Computed values

[r2SCAN with HSE06 band edges] MgZnO2 (R-3m), Li_Mg (remark: further charges may be stable): number of singly occupied orbitals in the 0 charge state = 1, number of singly occupied orbitals in the -1 charge state = 0.00
[r2SCAN+rVV10 with HSE06 band edges] HgCd2S3 (Cc), S_Cd, Wyckoff site 4a, x = 0.0, y = 0.25, z = 0.5 (remark: further charges may be stable): number of singly occupied orbitals in the +2 charge state = 0.00, number of singly occupied orbitals in the +1 charge state = 1, number of singly occupied orbitals in the 0 charge state = 0.00
[r2SCAN with HSE06 band edges] CaBi2O4 (C2/m), interstitial Bi (remark: further charges may be stable): number of singly occupied orbitals in the +3 charge state = 0.00, number of singly occupied orbitals in the -1 charge state = 0.00, number of singly occupied orbitals in the -2 charge state = 1, number of singly occupied orbitals in the -3 charge state = 0.00
[r2SCAN with HSE06 band edges] RbPt2S3 (R-3m), F on S's site: number of singly occupied orbitals in the +1 charge state = 0.00, number of singly occupied orbitals in the 0 charge state = 1, number of singly occupied orbitals in the -1 charge state = 0.00
[r2SCAN with HSE06 band edges] RbZn4(BO3)3 (P2/c), Be_B, Wyckoff 2f, x = 0.5, y = 0.65, z = 0.25 (remark: further charges may be stable): number of singly occupied orbitals in the 0 charge state = 1, number of singly occupied orbitals in the -1 charge state = 0.00
[r2SCAN with HSE06 band edges] SrSnTeO6 (P312), Sn_Te (remark: further charges may be stable): number of singly occupied orbitals in the 0 charge state = 2, number of singly occupied orbitals in the -1 charge state = 1, number of singly occupied orbitals in the -2 charge state = 0.00
[r2SCAN with HSE06 band edges] SrGa12O19 (P6_3/mmc), V_Ga, Wyckoff site 2a, x = 0, y = 0, z = 0 (remark: further charges may be stable; By its imaginary polar vibration the perfect crystal would distort at 0 K, and these numbers are for the undistorted form): number of singly occupied orbitals in the +1 charge state = 0.00, number of singly occupied orbitals in the -1 charge state = 0.00, number of singly occupied orbitals in the -2 charge state = 1, number of singly occupied orbitals in the -3 charge state = 0.00
[r2SCAN with HSE06 band edges] KBaYSi2O7 (P2_1/c), Ba_K (remark: further charges may be stable): number of singly occupied orbitals in the +1 charge state = 0.00, number of singly occupied orbitals in the 0 charge state = 1
[r2SCAN with HSE06 band edges] HfTiO4 (I-4m2), V_Hf (remark: further charges may be stable; By its imaginary polar vibration the perfect crystal would distort at 0 K, and these numbers are for the undistorted form): number of singly occupied orbitals in the +2 charge state = 2, number of singly occupied orbitals in the +1 charge state = 1, number of singly occupied orbitals in the -4 charge state = 0.00
[r2SCAN+rVV10 with HSE06 band edges] Ge4SeS3 (P-1), N_Se (remark: further charges may be stable): number of singly occupied orbitals in the 0 charge state = 1, number of singly occupied orbitals in the -1 charge state = 0.00
[r2SCAN+rVV10 with HSE06 band edges] Mg2SnSiAs4 (I-4), Mg_Sn (remark: further charges may be stable): number of singly occupied orbitals in the -1 charge state = 1, number of singly occupied orbitals in the -2 charge state = 0.00
[r2SCAN+rVV10 with HSE06 band edges] Rb2K2OI2 (I4/mmm), Te_I (remark: further charges may be stable): number of singly occupied orbitals in the 0 charge state = 1, number of singly occupied orbitals in the -1 charge state = 0.00